When Sr2YbMoO6 (P21/c) is calculated with r2SCAN+U, the electron eff. mass (8° off the (100) normal) is 9.0 m_e, the electron effective mass along [010] is 12 m_e and the electron effective mass at 8° from the c axis is 12 m_e.
We ran r2SCAN+U on monoclinic Ca₃Fe₄Mn₄O₂₄Sr₅ (Cm) and found that its volume per atom is 11.0 Å³/atom.
We ran HSE06 hybrid DFT on orthorhombic As₂Na₅Rb(010) surface (Immm) (film thickness 13.4 Å) and found that its specific surface energy is 0.26 J m⁻².
We ran PET-OMat-S (machine-learned potential) on orthorhombic AgAl₃Ti₂ (Cmmm) and found that its lowest ω_opt(Γ) (< 0 if imaginary) is 99.75 cm^-1.
When monoclinic PdSe₂Zr (P2₁/c) is calculated with r2SCAN+rVV10, the electric field gradient Vzz at Zr is -8.40 ×10²¹ V/m², the EFG asymmetry parameter η at the Zr site is 0.98, the modulus of the zirconium nuclear quadrupole coupling e²Qq/h is 35.8 MHz and the max. NQR freq. (Zr) is 9.48 MHz.
We ran r2SCAN meta-GGA on rhombohedral Na₂O₆PoZr (R3̄) and found that its volume per atom is 12.8 Å³/atom.
When cubic Cr₅CuSe₈ (F4̄3m) (at T = 300 K) is calculated with r2SCAN meta-GGA, the median MFP of heat-carrying phonons is 53 nm, the median phonon group velocity (heat-carrying modes) is 2.2 km/s and the median lifetime of heat-carrying phonons is 22 ps.
When monoclinic K₂MgNp₂Se₆ (C2/m) is calculated with r2SCAN+rVV10, the magnetic moment per atom is 0.00 μ_B/atom.
When monoclinic CoNi₃Sn₂Y₄ (Cm) (-1.5% biaxial strain parallel to (010)) is calculated with PET-MAD-S 1.6 (machine-learned potential), the volume per atom is 20.1 Å³/atom.
We ran HSE06 hybrid DFT on monoclinic Ba₂CdIn₂O₆ (C2/m) and found that its heat of formation is -1.63 eV atom⁻¹.
We ran r2SCAN meta-GGA on tetragonal MoNb₂Ta₄W₅ (I4mm) and found that its density ρ is 15.88 g/cm³, its mean nearest-neighbour (NN) spacing is 2.789 Å, its a-axis lattice constant is 4.562 Å, its cell length c is 19.34 Å, its average distance from Mo to its 8 nearest neighbors is 2.791 Å and its average distance from W to its 8 nearest neighbors is 2.793 Å.
When rhombohedral Cr₂O₈SrZn (R3̄) is calculated with r2SCAN meta-GGA, the shear modulus G is 32.3 GPa, the elastic modulus (E) is 82.7 GPa, the Poisson coefficient is 0.28, the density ρ is 4.28 g/cm³, the bulk modulus (K) is 61.2 GPa and the Ranganathan–Ostoja-Starzewski anisotropy index is 0.47.
We ran r2SCAN meta-GGA on monoclinic Ge₃Nb₂O₉Zn (Cm) and found that its volume per atom is 13.4 Å³/atom.
We ran r2SCAN meta-GGA on LaRu2Ge2 (I4/mmm) and found that its volume per atom is 18.8 Å³/atom.
We ran r2SCAN meta-GGA on monoclinic cadmium tetraphosphide (CdP₄) (P2₁/c) and found that its rms displacement of Cd along the a axis at 298 K is 0.176 Å, its root-mean-square displacement of cadmium atoms along b at 298 K is 0.176 Å, its root-mean-square displacement of cadmium along the c axis at 298 K is 0.120 Å, its rms displacement of P along the a axis at 298 K is 0.093 Å, its root-mean-square displacement of phosphorus atoms along b at 298 K is 0.089 Å and its root-mean-square displacement of phosphorus along the c axis at 298 K is 0.088 Å.
When hexagonal Al₃BN₄ (P6̄m2) is calculated with MN12-L, the calculated band gap Eg is 3.21 eV.
When monoclinic Cl₈CsTl₂W (P2/m) is calculated with HSE06 hybrid DFT, the largest absolute integrated magnetization in any W atomic sphere is 0.62 Bohr magnetons.
When trigonal AsGeInS (P3m1) (at T = 600 K) is calculated with r2SCAN+rVV10, the ω at 50% κph accumulation (100 nm grains) is 66 cm^-1 and the ω at 90% κph accumulation (100 nm grains) is 111 cm^-1.
When tetragonal Li₂Pd₂ScSn₂Y (P4̄m2) is calculated with r2SCAN meta-GGA, the energy above the hull (EAH) is 6 meV/atom, the cohesive energy (E_coh) is 4.09 eV atom⁻¹, the density ρ is 6.88 g/cm³ and the ΔHf (incl. SOC) is -0.835 eV atom⁻¹.
We ran revPBE+D3 on kagome metal Bi₅CsTi₃ and found that its heat of formation is -0.26 eV atom⁻¹.
We ran r2SCAN+rVV10 on amorphous Al73La27 oxynitride with 17% N (remark: a learned potential made the glass; this method failed its lab check; its conductivities tend to be low) and found that its κAF at 600 K is 1.14 W/m-K.
We ran r2SCAN+rVV10 on a RuAl(110)/B-terminated aluminium diboride-structured ZrB₂(0001) stack and found that its interface separation energy is 4.87 J m⁻², its W_adh (upper limit 2 × metal surface energy) is 4.87 J m⁻², its angle of contact is 37 degrees and its interfacial spacing d is 1.80 Å.
We ran r2SCAN+U on tetragonal BiNiO₄ (I4₁md) and found that its compression modulus is 146 GPa.
When Cl at the O position in trigonal CN₂O₂Sm₂ (P3̄m1) is calculated with r2SCAN with HSE06 band edges (remark: further charges may be stable), the PL FWHM (300 K, hole capture, initial charge 0) is 0.57 eV.
We ran r2SCAN with HSE06 band edges on P at the Si position in orthorhombic Cu₂S₂SeSi (Imm2) and found that its ZPL of the conduction-band-to-defect transition (initial charge state +1) is 0.77 eV, its Franck–Condon relaxation energy on electron trapping by the +1 charge state is 0.31 eV, its ⟨ħω⟩ (e⁻ capture, initial q = +1) is 30 meV, its lower-bound Huang-Rhys factor for capture of an electron by the defect with charge +1 is 10.3, its classical activation energy for non-radiative electron capture by a centre of charge +1 is 0.17 eV and its photoluminescence peak energy for radiative recombination of a conduction-band electron with the defect in charge state +1 is 0.46 eV.
We ran r2SCAN+rVV10 on cubic Ti₂C(111)/cubic LaZn(111) and found that its work of separation per unit area is 3.15 J m⁻², its minimum interfacial distance is 2.09 Å and its contact potential difference Φ(film) − Φ(substrate) is 1.65 eV.
When Ca2Rh2Ge (C2/c) is calculated with r2SCAN meta-GGA, the unscreened Drude ħω_p is 2.55 eV, the minimum Drude plasma frequency over polarization directions is 1.95 eV, the energy of the lowest plasmon mode is 11.25 eV, the solar energy absorption of an opaque layer is 47 %, the fraction of daylight transmitted by a 10-nm-thick film is 27 % and the width of the hyperbolic region is 0.00 eV.
In experiments on ZrC (Fm-3m), the longitudinal speed of sound is 8.24 km/s (298 K) and the Debye temperature is 690 K (NaCl type, from elastic constants). We ran r2SCAN meta-GGA on rock-salt ZrC (Fm-3m) (remark: metallic, and in good metals electrons carry most of the heat) and found that its κel at 300 K from the Wiedemann–Franz relation is 40 W/m-K, its bulk-to-shear modulus ratio is 1.34, its longitudinal acoustic velocity is 8.37 km/s, its transverse sound velocity is 5.12 km/s, its average elastic wave velocity vm is 5.65 km/s, its Debye temperature is 714 K and its κ_min is 1.9 W/m-K.
When monoclinic Fe₃Ni₈ (C2/m) is calculated with r2SCAN meta-GGA, the magnetic polarization J is 1.41 T and the spin polarization ratio at the Fermi level is -66 %.
We ran PBEsol+DMFT on Heusler AlCo₂Nb (Fm3̄m) ([001], [110] shear strain component = +1.5%) and found that its max. long-lived d moment (PM state) is 0.572 Bohr magnetons, its maximum instantaneous local moment of a d shell is 1.709 Bohr magnetons and its ratio of the quasiparticle effective mass to the band mass is 2.074.
When IrPd8 (I4/mmm) is calculated with r2SCAN meta-GGA, the volume per atom is 14.8 Å³/atom.
When rhombohedral As₂Au₃Na₂Rb (R3̄m) is calculated with r2SCAN+rVV10, the root-mean-square displacement of arsenic along the c axis at 298 K is 0.101 Å and the rms vibrational amplitude of arsenic in a direction perpendicular to c at 298 K is 0.128 Å.